Calculated properties

| Formula | Space group | System | Functional | Remark | Result |
|---|---|---|---|---|---|
| ordered In0.375Ga0.5Al0.125As | #6 | +2% biaxial strain in the (010) plane | r2SCAN | doubtful: the gap is so narrow that the bands may be crossed or inverted | calculated minimum direct energy gap 0.029 eV |
| ZnNiGeO4 | #63 | - | r2SCAN+U | - | hull distance 89 meV/atom; mass density 5.73 g/cm³ |
| NaScTi2O6 | #146 | - | PBE0 | - | static relative permittivity 22.6 |
| Ca4YO(BO3)3 | #8 | at 300 K | r2SCAN | - | force from third-order IFCs as % of that from second-order IFCs at classical thermal displacements 14 |
| MgEr on AlN (10-10) | - | - | r2SCAN | - | specific interface energy γ_i 0.96 J m-2 |
| BaNbS3 | #221 | +1.5% biaxial strain in the (001) plane | r2SCAN | - | volume 23.7 Å3/atom |
| K3Sc2PaTe6 | #12 | - | HSE06 | - | calculated bandgap energy 0.00 eV |
| Sr2SnO4 | P21/m | - | r2SCAN+rVV10 | - | volume 17.5 Å3/atom |
| CsNiI3 | #194 | (10-11) facet, half a layer of I termination above Ni, from the bulk band edges | HSE06 | - | surface IP 6.88 eV |
| Zr6Co16Si7 | #225 | - | r2SCAN | - | normalized volume derivative of the magnetic moment, (V/M)(dM/dV) 2.50; bulk modulus (K) 193 GPa |
| C11H11CdN3O8 | #2 | - | r2SCAN+rVV10 | - | n(Cd 4d) per atom summed over filled states 10; occupied Cd 4d band centre relative to the VBM -6.37 eV; n(C 2p) per atom summed over filled states 2.6; occupied C 2p band centre relative to the VBM -5.16 eV; n(O 2p) per atom summed over filled states 4.7; occupied O 2p band centre relative to the VBM -3.62 eV |
| Ca2AlRhO5 | #36 | - | r2SCAN | signs depend on the cell's orientation | piezoelectric constant e15 0.62 C/m²; piezoelectric constant e24 0.09 C/m²; piezoelectric constant e31 0.47 C/m²; piezoelectric constant e32 -0.12 C/m²; piezoelectric constant e33 1.71 C/m² |
| ordered Hg0.5Cd0.5S | #122 | - | r2SCAN+rVV10 | - | highest phonon frequency ω_max 297 cm⁻¹; highest LO phonon frequency at Γ 294 cm⁻¹; first moment of the normalized phonon density of states 162 cm⁻¹; Debye temperature from the mean phonon frequency 310 K; max. phononic bandgap width 76 cm⁻¹; vibrational zero-point energy 30.1 meV/atom |
| KAsO3 | P212121 | (001) surface, ending in O over K, from the bulk band edges | HSE06 | - | E_vac − E_CBM 2.49 eV |
| KGeAsSe3 | #11 | - | r2SCAN+rVV10 shifted to the HSE06 gap | - | calculated absorption edge offset above E_g 0.13 eV; direct optical absorption coefficient α at λ = 589 nm 13 per μm; ideal solar cell efficiency for a 0.5 μm thick absorber with direct absorption only 28.5 % |
| chalcopyrite MgGeSb2 | - | - | HSE06 | - | calculated bandgap energy 0.94 eV |
| Ti2VB2 | #71 | - | r2SCAN | - | n(Ti 3d) per atom summed over filled states 2.8; Ti 3d-band center vs. E_F (occupied states) -1.77 eV; n(V 3d) per atom summed over filled states 3.9; V 3d-band center vs. E_F (occupied states) -1.77 eV; n(B 2p) per atom summed over filled states 2.7; B 2p-band center vs. E_F (occupied states) -3.16 eV |
| HfZr5C6 | P6/mmm | - | r2SCAN | - | volume 13.6 Å3/atom |
| Ti2CrMnIr2Al2 | #115 | - | r2SCAN | - | n(Ti 3d) per atom summed over filled states 2.9; occupied Ti 3d band centre relative to the VBM -2.74 eV; n(Cr 3d) per atom summed over filled states 5.0; occupied Cr 3d band centre relative to the VBM -2.76 eV; n(Mn 3d) per atom summed over filled states 6.1; occupied Mn 3d band centre relative to the VBM -1.27 eV |
| Zr2InN | #166 | - | PBEsol | - | formation enthalpy -1.19 eV per atom |
| BaPb2Nb2O8 | #160 | - | TM | - | electron effective mass m* 1.06 m_e |
| Ag2(HF)2(HF2)F2 | #15 | - | r2SCAN shifted to the HSE06 gap | - | n_∞ 2.20; high-frequency relative permittivity 4.86; optical constant n at 589 nm 1.25; optical anisotropy Δn in the long-wavelength limit 1.367; birefringence Δn at 589 nm 0.905; direct absorption onset at α = 1 μm⁻¹ 0.79 eV |
| Cs2Ni3S4 | #69 | - | r2SCAN | - | B/G ratio 2.76; v_l 2.96 km/s; transverse speed of sound 1.46 km/s; average acoustic velocity 1.64 km/s; Debye temperature 168 K; lower limit of lattice thermal conductivity 0.39 W/(m·K) |
| AgGaTeSe | #9 | V_Te center | r2SCAN+rVV10 with HSE06 band edges | - | (+2/0) thermodynamic transition level above the valence band edge 0.17 eV; (+2/0) thermodynamic transition level below the conduction band edge 1.13 eV; (0/-1) thermodynamic transition level above the valence band edge 0.84 eV; (0/-1) thermodynamic transition level below the conduction band edge 0.45 eV; (-1/-2) thermodynamic transition level above the valence band edge 1.02 eV; (-1/-2) thermodynamic transition level below the conduction band edge 0.27 eV |